Computed values

r2SCAN run on Cu₂MgSc (Fm3̄m) finished: hull distance = 10 meV atom⁻¹, E_coh = 3.58 eV/atom, density of states at the Fermi level = 0.58 per eV per atom, γ_band = 5.44 mJ/(mol K²), density ρ = 5.10 g/cc
r2SCAN run on IrCo₈S₈ (Fm3̄m) finished: hull distance = 29 meV atom⁻¹, E_coh = 4.49 eV/atom, density of states at the Fermi level = 0.28 per eV per atom, γ_band = 11.2 mJ/(mol K²), density ρ = 6.46 g/cc, formation energy with SOC = -0.450 eV/atom
r2SCAN run on Y6Rh5Ga (Immm) finished: hull distance = 42 meV atom⁻¹, E_coh = 5.38 eV/atom, density of states at the Fermi level = 0.49 per eV per atom, γ_band = 13.8 mJ/(mol K²), density ρ = 7.57 g/cc
r2SCAN run on CaTh3N4 (Pm-3m) finished: hull distance = 16 meV atom⁻¹, E_coh = 6.55 eV/atom, density of states at the Fermi level = 0.24 per eV per atom, γ_band = 4.48 mJ/(mol K²), density ρ = 9.78 g/cc, formation energy with SOC = -1.667 eV/atom
r2SCAN run on FeMn₅ (C2/m) finished: hull distance = 24 meV atom⁻¹, E_coh = 3.44 eV/atom, density of states at the Fermi level = 0.65 per eV per atom, γ_band = 9.18 mJ/(mol K²), density ρ = 6.82 g/cc
r2SCAN run on Ni3Cu3In2 (Pmmm) finished: hull distance = 73 meV atom⁻¹, E_coh = 3.84 eV/atom, density of states at the Fermi level = 0.34 per eV per atom, γ_band = 6.32 mJ/(mol K²), density ρ = 9.44 g/cc
r2SCAN run on Sn₃In₄Mg (Immm) finished: hull distance = 122 meV atom⁻¹, E_coh = 2.56 eV/atom, density of states at the Fermi level = 0.41 per eV per atom, γ_band = 7.68 mJ/(mol K²), density ρ = 6.60 g/cc, formation energy with SOC = 0.073 eV/atom
r2SCAN run on AgRh₅Ca₂Si₂ (P4/mbm) finished: hull distance = 68 meV atom⁻¹, E_coh = 5.02 eV/atom, density of states at the Fermi level = 0.47 per eV per atom, γ_band = 11.1 mJ/(mol K²), density ρ = 7.70 g/cc
r2SCAN run on Ga₄Zn₃Ca₂Ge (P4̄m2) finished: hull distance = 52 meV atom⁻¹, E_coh = 2.76 eV/atom, density of states at the Fermi level = 0.22 per eV per atom, γ_band = 5.1 mJ/(mol K²), density ρ = 5.47 g/cc
r2SCAN+rVV10 run on Sc₃NiI₃ (P2₁/m) finished: hull distance = 21 meV atom⁻¹, E_coh = 4.12 eV/atom, density of states at the Fermi level = 0.35 per eV per atom, γ_band = 5.81 mJ/(mol K²), density ρ = 4.92 g/cc, formation energy with SOC = -0.979 eV/atom
r2SCAN run on GaHfMg (P6₃/mmc) finished: hull distance = 132 meV atom⁻¹, E_coh = 3.91 eV/atom, density of states at the Fermi level = 0.29 per eV per atom, γ_band = 2.04 mJ/(mol K²), density ρ = 8.14 g/cc, formation energy with SOC = -0.271 eV/atom
r2SCAN run on AuCo₈Hf₃ (P3m1) finished: hull distance = 35 meV atom⁻¹, E_coh = 5.27 eV/atom, density of states at the Fermi level = 1.01 per eV per atom, γ_band = 28.6 mJ/(mol K²), density ρ = 12.4 g/cc, formation energy with SOC = -0.253 eV/atom
r2SCAN run on AgMnZr₆ (I4/mmm) finished: hull distance = 106 meV atom⁻¹, E_coh = 4.99 eV/atom, density of states at the Fermi level = 0.93 per eV per atom, γ_band = 17.60 mJ/(mol K²), density ρ = 6.94 g/cc
r2SCAN run on InNiLa₄ (P2₁/m) finished: hull distance = 41 meV atom⁻¹, E_coh = 4.13 eV/atom, density of states at the Fermi level = 0.87 per eV per atom, γ_band = 12.30 mJ/(mol K²), density ρ = 6.60 g/cc
r2SCAN run on Ba2InGa3Sn4 (P-4m2) finished: hull distance = 41 meV atom⁻¹, E_coh = 3.23 eV/atom, density of states at the Fermi level = 0.34 per eV per atom, γ_band = 8.1 mJ/(mol K²), density ρ = 6.29 g/cc, formation energy with SOC = -0.424 eV/atom
r2SCAN+rVV10 run on La₄Br₅Cl (C2/m) finished: hull distance = 45 meV atom⁻¹, E_coh = 4.48 eV/atom, density of states at the Fermi level = 0.32 per eV per atom, γ_band = 7.6 mJ/(mol K²), density ρ = 5.33 g/cc
r2SCAN run on In₃Ni₄Y₂ (Cmce) finished: hull distance = 87 meV atom⁻¹, E_coh = 4.16 eV/atom, density of states at the Fermi level = 0.59 per eV per atom, γ_band = 12.51 mJ/(mol K²), density ρ = 7.77 g/cc
r2SCAN run on Ga₃ZnBa₆ (P2₁/m) finished: hull distance = 93 meV atom⁻¹, E_coh = 2.47 eV/atom, density of states at the Fermi level = 0.66 per eV per atom, γ_band = 15.5 mJ/(mol K²), density ρ = 4.95 g/cc
r2SCAN run on Mg3Au2Zn2 (Cmmm) finished: hull distance = 74 meV atom⁻¹, E_coh = 2.48 eV/atom, density of states at the Fermi level = 0.28 per eV per atom, γ_band = 4.55 mJ/(mol K²), density ρ = 8.28 g/cc, formation energy with SOC = -0.355 eV/atom
r2SCAN run on Pd₂Mg₅Sc₄ (P2/m) finished: hull distance = 51 meV atom⁻¹, E_coh = 3.31 eV/atom, density of states at the Fermi level = 0.70 per eV per atom, γ_band = 18.1 mJ/(mol K²), density ρ = 3.51 g/cc
r2SCAN run on Co2Pd8Pt (C2/m) finished: hull distance = 26 meV atom⁻¹, E_coh = 4.38 eV/atom, density of states at the Fermi level = 0.91 per eV per atom, γ_band = 23.6 mJ/(mol K²), density ρ = 12.17 g/cc, formation energy with SOC = -0.017 eV/atom
r2SCAN run on ZnNi₂Ti₂ (P4/mbm) finished: hull distance = 5 meV atom⁻¹, E_coh = 4.41 eV/atom, density of states at the Fermi level = 0.61 per eV per atom, γ_band = 7.20 mJ/(mol K²), density ρ = 6.81 g/cc
r2SCAN run on NiV₆Ge (Pm3̄) finished: hull distance = 32 meV atom⁻¹, E_coh = 4.82 eV/atom, density of states at the Fermi level = 1.00 per eV per atom, γ_band = 18.88 mJ/(mol K²), density ρ = 7.03 g/cc
r2SCAN run on YZr8 (I4/mmm) finished: hull distance = 113 meV atom⁻¹, E_coh = 5.40 eV/atom, density of states at the Fermi level = 1.58 per eV per atom, γ_band = 33.57 mJ/(mol K²), density ρ = 6.26 g/cc
r2SCAN run on Ag6PtF12 (R-3) finished: hull distance = 0.0 meV atom⁻¹, E_coh = 3.12 eV/atom, density of states at the Fermi level = 0.39 per eV per atom, γ_band = 17.7 mJ/(mol K²), density ρ = 6.28 g/cc, formation energy with SOC = -1.365 eV/atom
r2SCAN run on Ga₈CoSc₂ (P4/mmm) finished: hull distance = 0.0 meV atom⁻¹, E_coh = 3.69 eV/atom, density of states at the Fermi level = 0.32 per eV per atom, γ_band = 8.4 mJ/(mol K²), density ρ = 6.60 g/cc
r2SCAN run on Ni₅GeSb (P4/mmm) finished: hull distance = 59 meV atom⁻¹, E_coh = 4.39 eV/atom, density of states at the Fermi level = 0.55 per eV per atom, γ_band = 9.03 mJ/(mol K²), density ρ = 8.95 g/cc, formation energy with SOC = -0.152 eV/atom
r2SCAN run on SnNbTi₂N (Cmcm) finished: hull distance = 53 meV atom⁻¹, E_coh = 5.71 eV/atom, density of states at the Fermi level = 0.58 per eV per atom, γ_band = 6.85 mJ/(mol K²), density ρ = 7.00 g/cc, formation energy with SOC = -0.943 eV/atom
r2SCAN run on Ni₃Ge (Fm3̄m) finished: hull distance = 77 meV atom⁻¹, E_coh = 4.63 eV/atom, density of states at the Fermi level = 0.66 per eV per atom, γ_band = 6.24 mJ/(mol K²), density ρ = 9.32 g/cc
r2SCAN run on Ca2Ni4AlSi3 (P-4m2) finished: hull distance = 36 meV atom⁻¹, E_coh = 4.64 eV/atom, density of states at the Fermi level = 0.59 per eV per atom, γ_band = 13.9 mJ/(mol K²), density ρ = 4.63 g/cc
r2SCAN run on CaMg4Au5 (P4/mmm) finished: hull distance = 15 meV atom⁻¹, E_coh = 3.25 eV/atom, density of states at the Fermi level = 0.33 per eV per atom, γ_band = 7.8 mJ/(mol K²), density ρ = 10 g/cc, formation energy with SOC = -0.654 eV/atom
r2SCAN run on KPu2O7 (Cmmm) finished: hull distance = 160 meV atom⁻¹, E_coh = 5.09 eV/atom, density of states at the Fermi level = 0.25 per eV per atom, γ_band = 6.0 mJ/(mol K²), density ρ = 6.42 g/cc, formation energy with SOC = -2.464 eV/atom